Simulation summary

According to PET-OMat-S (machine-learned potential), V2Co3Ni (space group Cmmm) has a softest optical mode frequency at q = 0 (negative if unstable) of 131.3 cm-1.
At the GGA-PBEsol level, Rb2SCl6 (space group Fm-3m) (uniaxially strained by +1% along [111]) shows a softest optical mode frequency at q = 0 (negative if unstable) of 50.62 cm-1, a mean electronic dielectric constant ε∞ of 3.711, a mean long-wavelength refractive index of 1.926 and a refractive index difference ne − no of -0.012.
At the r²SCAN level, Cu2InAlO4 (space group P2/m) shows a softest optical mode frequency at q = 0 (negative if unstable) of 65.21 cm-1, an isotropic average of the lattice thermal conductivity tensor at 300 K of 17.23 W/(m·K) and a Tr(κL)/3 at 300 K with zero isotopic mass variance of 17.50 W/(m·K).
According to GGA-PBEsol, Hf2TiRh (space group P4/mmm) (constrained to the Hf2MnRh lattice) has a softest optical mode frequency at q = 0 (negative if unstable) of 100.8 cm-1.